At the r2SCAN meta-GGA level, IrLa2O6 (P21/c) shows a mean free path above which phonons carry half of the heat at 300 K (Boltzmann transport, r²SCAN) of 37.1 nm and a four-phonon (4ph) share of scattering among the phonons responsible for heat transport at 300 K from the Peierls–Boltzmann equation in r2SCAN of 4.6 %.

At the r2SCAN meta-GGA level, Mo2WO6 (P42/mnm) shows a mean free path above which phonons carry half of the heat at 300 K (Boltzmann transport, r²SCAN) of 30.5 nm and a four-phonon (4ph) share of scattering among the phonons responsible for heat transport at 300 K from the Peierls–Boltzmann equation in r2SCAN of 4.1 %.